Simulation summary

K2GeO2 [P-1, triclinic] by r2SCAN meta-GGA -> nearest neighbours (Ge–O) 1.79 Å, nearest neighbours (K–O) 2.66 Å
calcium hafnium tungsten oxide CaHfWO6 [P-31c, trigonal] by r2SCAN meta-GGA -> energy above hull 106 meV/atom, cohesive energy 6.80 eV/atom, density 6.88 g/cm³, formation energy with spin-orbit coupling -3.071 eV/atom
AlGeO3 [P-31m, trigonal], N substitutional on O, in the growth that favours it most by r²SCAN with HSE06 band edges -> formation energy with Fermi level at valence band top (charge 0) 3.10 eV, formation energy with Fermi level at valence band top (charge -1) 5.55 eV
Sr3AuPO2 [Pmm2] by r2SCAN meta-GGA -> magnetic moment 0.00 μB per atom
Ba5SrIn6 [Immm] by r2SCAN meta-GGA -> formation energy -0.54 eV per atom
BaAg [Pm-3m] by r2SCAN meta-GGA -> absorption of a small sphere in water (400 to 700 nm) 18 μm²/μm³, absorption of a small sphere in water (700 to 1350 nm) 19 μm²/μm³
barium zirconium nitride BaZr3N4 [P6_3/mmc, hexagonal] by r2SCAN meta-GGA -> formation energy -1.68 eV per atom
intermetallic ScPd8Ag2 [C2/m, monoclinic] by r2SCAN meta-GGA -> width of hyperbolic range 0.00 eV, mean interband ε2 from 800 to 2500 nm 44
Hf3ZrO8 [P1] by r2SCAN meta-GGA -> mean on site force constant (Hf) 359 N/m, mean on site force constant (Zr) 348 N/m, mean on site force constant (O) 225 N/m
FrCaP [P4/nmm] by r²SCAN+rVV10 shifted to the HSE06 gap -> refractive index at long wavelengths 2.43, electronic permittivity 5.90, refractive index at 589 nm 2.76, birefringence at long wavelengths 0.039, birefringence at 589 nm 0.076, onset of direct absorption at 1 per μm 2.43 eV
monoclinic HfO2 [P2_1/c, monoclinic], W substitutional on Hf paired with a C substitutional on O by r2SCAN meta-GGA (remark: C_O–W_Hf(+5) has rearranged away from the named sites; the host may rearrange around C_O–W_Hf(+4); C_O–W_Hf can rearrange into a lower defect) -> transition level above valence band (+5/+4) 1.29 eV
thallium mercury protactinium selenide Tl3Hg2PaSe6 [C2/m, monoclinic] by r²SCAN+rVV10 -> mean Bader basin volume (Tl) 30.4 Å³, mean Bader basin volume (Hg) 24.9 Å³, mean Bader basin volume (Pa) 20.2 Å³, mean Bader basin volume (Se) 30.9 Å³
yttrium manganese chromium oxide YMnCrO6 [P-31c, trigonal] by r²SCAN+U -> mean spins with what they induce (Mn) 3 μB, mean spins with what they induce (Cr) 1 μB
Sc5Co [C2/m] by r2SCAN meta-GGA -> elastic constant (C44) 41.6 GPa, elastic constant (C55) 34.5 GPa, elastic constant (C66) 37.8 GPa, elastic constant (C15) -5.1 GPa, elastic constant (C25) -5.1 GPa, elastic constant (C35) 9.6 GPa
lanthanum magnesium nitride La3MgN3 [P4/mmm, tetragonal] by r2SCAN meta-GGA -> states at the Fermi level 0.41 per eV per atom
ThN(100) on top of MgS(100) by r²SCAN+rVV10 with HSE06 band edges (remark: this method failed a lab check: a barrier's change between two metals on one substrate) -> electron barrier 1.32 eV, hole barrier 2.51 eV
MnWO4 [P2/c], (010) surface, ending in 2 O over Mn, from the bulk band edges by HSE06 hybrid DFT -> surface ionization energy 6.55 eV
F-43m GaN(110) on Fddd Ag2SO4(011) by r²SCAN+rVV10 -> work of separation 1.40 J/m², shortest distance across 2.04 Å, interface dipole 0.71 eV
intermetallic VNi3Pd12 [P4/mmm, tetragonal] by r²SCAN + SOC -> magnetic anisotropy constant -0.47 MJ/m³, magnetic anisotropy energy -0.17 meV per magnetic atom, spin magnetisation 0.22 T
CuLaCaSe2S [Cmcm, orthorhombic] by r²SCAN shifted to the HSE06 gap -> refractive index at long wavelengths 2.60, electronic permittivity 6.74, refractive index at 589 nm 2.85, birefringence at long wavelengths 0.054, birefringence at 589 nm 0.015, onset of direct absorption at 1 per μm 2.41 eV
Pm-3m HoMg(100) on P-1 CaGe2O5(010) by r²SCAN+rVV10 -> shortest distance across 2.09 Å, interface dipole -1.44 eV
ZrTiAg4 [P4/mmm] by r2SCAN meta-GGA (remark: elastically unstable) -> density 8.78 g/cm³
iridium copper germanide IrCuGe4 [I4/mcm, tetragonal] by r2SCAN meta-GGA -> field gradient Vzz (Cu) -5.82 ×10²¹ V/m², field gradient's asymmetry (Cu) 0.00, quadrupole coupling size (Cu) 31.0 MHz, highest NQR line (Cu) 15.5 MHz, field gradient Vzz (Ge) 3.71 ×10²¹ V/m²
V2O9P2 [Pbcn, orthorhombic], at 600 K by r²SCAN+U -> frequency below which heat is carried in 100 nm grains (50%) 81 cm-1, frequency below which heat is carried in 100 nm grains (90%) 618 cm-1
intermetallic Ti2V3Cr [R-3m, rhombohedral] by r2SCAN meta-GGA -> electrons per atom (filled shells, Ti 3d) 2.8, band centre from the Fermi level (filled shells, Ti 3d) -0.98 eV, electrons per atom (filled shells, V 3d) 4.0, band centre from the Fermi level (filled shells, V 3d) -1.31 eV, electrons per atom (filled shells, Cr 3d) 5.3, band centre from the Fermi level (filled shells, Cr 3d) -1.45 eV
NbGeC2 [P3m1, trigonal], -2% biaxial strain in the (0001) plane by DFT (PBEsol) -> density of states within about 0.4 eV of the Fermi level 0.347 states/eV per atom, energy relative to the unstrained cell 12.72 meV/atom, mean in-plane stress, positive in tension -7.880 GPa
intermetallic TaRu3 [I4/mmm, tetragonal] by r2SCAN meta-GGA -> vibrational free energy (50 K) 28 meV/atom, vibrational free energy (100 K) 24 meV/atom, vibrational free energy (200 K) 5 meV/atom, vibrational free energy (298 K) -26 meV/atom, vibrational free energy (600 K) -163 meV/atom, vibrational free energy (1000 K) -405 meV/atom
intermetallic Hf2VRu3 [P-3m1, trigonal], double counting: fixed, bands: r2scan, kelvin: 600 by r²SCAN+DMFT at 600 K with a fixed double counting, paramagnetic -> paramagnet's gap by DMFT 0.0 eV, paramagnet's largest lasting local moment along one axis by DMFT 0.79 μB, largest instantaneous local moment along one axis by DMFT 2.00 μB
intermetallic Co2PdCu2 [C2/m, monoclinic], spins parallel by r2SCAN meta-GGA -> calculated band gap 0.00 eV
Rh2CaGeSi [P4/nmm, tetragonal] by r2SCAN meta-GGA -> plasma frequency 3.93 eV, rms Fermi velocity 5.08 ×10⁵ m/s, resistivity times mean free path 17.5 ×10⁻¹⁶ Ω m², lowest plasma frequency 2.35 eV, highest plasma frequency 4.51 eV, resistivity times mean free path along best axis 13.3 ×10⁻¹⁶ Ω m²
Nb3Si2(111) deposited on HoMg(100) by r²SCAN+rVV10 -> work of separation 3.05 J/m², shortest distance across 2.77 Å, contact potential 1.33 eV
platinum aluminum oxide PtAlO2 [R-3m, rhombohedral] by r2SCAN meta-GGA -> mean ε2 of the transitions between bands from 800 to 2500 nm 7.4, mean absorption of a small sphere in water from 700 to 1350 nm 6.1 μm² per μm³, mean absorption of a small sphere in water from 400 to 700 nm 21.6 μm² per μm³